Computed values

[isotropic Eliashberg theory in r2SCAN] Ti4CO (I41md): superconducting transition temperature from isotropic Eliashberg theory = 0.0 K